When Mg2Rh2IrZn5 (space group P4/mbm) is calculated with r2SCAN, the unscreened plasma energy of free electrons is 4.14 eV, the least unscreened plasma energy over polarisations is 2.89 eV, the lowest plasmon is 14.96 eV, the sunlight absorbed by an opaque piece is 47 %, the daylight through a 10 nm film is 31 % and the width of hyperbolic range is 0.00 eV.
We ran r2SCAN on chalcopyrite silver indium sulfide and found that its bulk modulus is 59 GPa. Experimentally, it has a bulk modulus of 54.1 GPa (chalcopyrite).